Computed values

When Ag2MoO4 (Fd-3m) is calculated with r²SCAN+rVV10, the unit-cell volume is 789.0 Å³, the number of atoms in the cell is 56 and the volume per atom is 14.09 Å³.
When Pb2TeS (R-3m) is calculated with MACE-MPA-0 (machine-learned potential), the conventional cell volume (hexagonal axes) is 375.3 Å³ and the number of atoms in the cell is 12.
When InGa5N6 (R3) is calculated with GGA-PBE, the unit cell volume (hexagonal axes) is 447.1 Å³, the number of atoms in the cell is 36 and the volume per atom is 12.42 Å³.
When NbWRhCu (Pmm2) is calculated with BEEF-vdW, the volume of the conventional unit cell is 60.39 Å³ and the number of formula units Z is 1.
When Cr3Rh13 (Amm2) is calculated with GGA-PBEsol, the unit-cell volume (Z = 2) is 421.4 Å³.
We ran GGA-PBEsol on RhCoPd2As2 (P-4m2) and found that its unit cell volume is 85.91 Å³ and its number of formula units Z is 1.
We ran r²SCAN on TaNbW2C2 (Pm) and found that its unit cell volume (6 atoms) is 78.85 Å³ and its volume per atom is 13.14 Å³.
We ran r²SCAN on K2Cu3AlTe4 (C222) and found that its unit cell volume (Z = 2) is 535.2 Å³ and its volume per atom is 26.76 Å³.